Within DFT-r2SCAN, Zr2CoPt in Amm2 is found to have a first-neighbor distance r(Zr–Co) of 2.64 Å and a first-neighbor distance r(Co–Pt) of 2.77 Å.
Within DFT-r2SCAN, the Ca-Mg-Pt-Ga compound CaMgPt2Ga4 in Amm2, #38 is found to have a first-neighbor distance r(Pt–Ga) of 2.57 Å, a first-neighbor distance r(Mg–Pt) of 2.76 Å and a first-neighbor distance r(Ca–Pt) of 2.77 Å.
Within r2SCAN+U, barium chromium niobium oxide (Ba3Cr2NbO9) in P-3m1, #164 is found to have a first-neighbor distance r(Cr–O) of 1.96 Å, a first-neighbor distance r(Nb–O) of 2.00 Å and a first-neighbor distance r(Ba–O) of 2.79 Å.
the Ca-Ag-Al compound Ca6Ag2Al in Fmmm, #69 was studied in DFT-r2SCAN, where its first-neighbor distance r(Ca–Ag) equals 3.11 Å and its first-neighbor distance r(Ca–Al) equals 3.22 Å.
ordered Cs0.5Rb1.5ThTe3 in C2/m, #12 was studied in r2SCAN+rVV10, where its first-neighbor distance r(Th–Te) equals 2.97 Å, its first-neighbor distance r(Rb–Te) equals 3.46 Å and its first-neighbor distance r(Cs–Te) equals 3.63 Å.
Within r2SCAN+rVV10, TlSbBr6 in C2/c is found to have a first-neighbor distance r(Sb–Br) of 2.57 Å and a first-neighbor distance r(Tl–Br) of 3.41 Å.
Within DFT-r2SCAN, barium magnesium neptunium oxide (Ba3MgNp2O9) in P-3m1, #164 is found to have a first-neighbor distance r(Np–O) of 2.08 Å, a first-neighbor distance r(Mg–O) of 2.13 Å and a first-neighbor distance r(Ba–O) of 2.93 Å.
lanthanum gold germanide (La2Au3Ge) in Pmm2, #25 was studied in DFT-r2SCAN, where its first-neighbor distance r(Au–Ge) equals 2.60 Å, its minimum Au–Au interatomic distance equals 2.76 Å and its first-neighbor distance r(La–Au) equals 3.23 Å.
the Hf-Nb-Sn compound Hf2NbSn in P4/mmm, #123 was studied in DFT-r2SCAN, where its first-neighbor distance r(Hf–Nb) equals 3.00 Å and its first-neighbor distance r(Hf–Sn) equals 3.00 Å.
Ag3NpI2Br6 in C2/m, #12 was studied in r2SCAN+U, where its first-neighbor distance r(Np–Br) equals 2.78 Å and its first-neighbor distance r(Ag–I) equals 2.82 Å.
Within DFT-r2SCAN, Mg2Ga4Ge in I4/mmm is found to have a minimum Ga–Ga interatomic distance of 2.55 Å, a first-neighbor distance r(Ga–Ge) of 2.74 Å and a first-neighbor distance r(Mg–Ge) of 2.88 Å.
Within DFT-r2SCAN, the Pd-Ag compound Pd2Ag in C2/m, #12 is found to have a minimum Ag–Ag interatomic distance of 2.77 Å and a minimum Pd–Pd interatomic distance of 2.77 Å.